| Compound | Symmetry | Case | Theory | Remark | Result |
|---|---|---|---|---|---|
| ScTi5Rh6 intermetallic | Cmmm | - | r2SCAN | - | Ti–Rh nearest-neighbor distance 2.61 angstrom; Sc–Rh nearest-neighbor distance 2.77 angstrom |
| Cs3Bi2Br9 (cesium bismuth bromide) | P-3m1 | tin dopant on a bismuth site, in the growth that favours it most | r²SCAN+rVV10 with HSE06 band edges | - | formation energy (EF = Eg/2) 0.20 eV |
| amorphous Zr66.7Co33.3 | - | - | r2SCAN | a learned potential made the glass | harmonic cV at 500 K 0.305 J/g·K; harmonic cV at 600 K 0.307 J/g·K |
| ScCu9Sn2 intermetallic | R-3m | - | r2SCAN | - | perceptual lightness L* 84; a* 2; b* value 1; C*ab 2 |
| Ga2Te3 | Cc | (010) surface | r2SCAN | - | VBM depth below vacuum 5.12 eV |
| Ba2ZnP2 | Ibam | - | r2SCAN | - | r2SCAN high-frequency relative permittivity 8.38 |
| BaMgLa2O5 (barium magnesium lanthanum oxide) | Immm | - | PBEsol | - | CBM effective mass 0.81 m₀ |
| ilmenite-type zinc metastannate | - | - | HSE06 | - | cell volume per atom 11.5 A^3/atom |
| LaIrSiN | P4/nmm | - | r2SCAN | - | phonon resistivity ρph perpendicular to c at T = 300 K 38.65 μΩ cm; 300 K lattice-scattering resistivity along c 32.87 μΩ cm; electron-phonon coupling parameter 0.499; electronic MFP λe (T = 300 K) 5.745 nm |
| Cs3Rb2AgCl6 (cesium rubidium silver chloride) | C2/m | - | r²SCAN+rVV10 | - | E above hull 73 meV atom⁻¹; energy of cohesion 3.23 eV atom⁻¹; theoretical density 3.56 g/cc |
| a-GeAsSe (atomic ratio Ge:As:Se = 44:21:35) | - | - | r²SCAN+rVV10 | a learned potential made the glass | density (d) 4.812 g/cc; Young's modulus (Y) 35.281 GPa; mean number of nearest neighbours 3.090; average distance between bonded atoms 2.461 angstrom; per-atom formation energy -0.042 eV atom⁻¹ |
| C14H22Cl2Cu2N4O2 | P-1 | at 6 GPa | rVV10 | doubtful: the cell isn't fully relaxed | wavenumber of the lowest-lying optical phonon at the Brillouin zone centre (negative if imaginary) 43.46 cm⁻¹ |